First-principles data

Ca₂MnGeO₆ (P2₁/c)
functional: r2SCAN+U shifted to the HSE06 gap
theoretical absorption onset energy minus bandgap: 0.44 eV
direct absorption onset at α = 10 μm⁻¹: 3.35 eV
α_dir(589 nm): 0.00 per μm
limiting efficiency of a 0.5-micrometre-thick solar cell based on the direct absorption spectrum: 4.0 %

Ag₆SnF₁₂ (R3̄)
functional: r2SCAN
atomic volume: 15.1 Å^3/atom

LiSi2B (P42/nmc)
functional: PBEsol
volumetric mass density: 2.41 g/cm3
E_hull (compound itself excluded from the hull): -12 meV/atom

Hf₃CoGe₃ (C2/m)
functional: r2SCAN
atomic volume: 16.9 Å^3/atom

FrFe2Cl7 (C2/c)
functional: r2SCAN+U
E_form: -1.31 eV atom⁻¹

MoN₂ (P6̄m2)
functional: r2SCAN
averaged LO-phonon energy E_LO: 93 meV

C₁₀H₁₄Cl₃NO₅ (P2₁)
functional: r2SCAN+rVV10
ΔE_hull: 300 meV/atom
E_coh per atom: 4.41 eV atom⁻¹
volumetric mass density: 1.69 g/cm3

Li₄AgBr₅ (P3m1)
functional: r2SCAN+rVV10
m_e* (DOS): 0.62 m₀
effective DOS N_c (T = 300 K): 1.2e+19 cm^-3
energy of the next conduction band above the lowest one: 0.60 eV
effective mass (holes): 2.3 m₀
valence band DOS mass: 2.4 m₀
hole effective density of states (Nv) at 300 K: 9.3e+19 cm^-3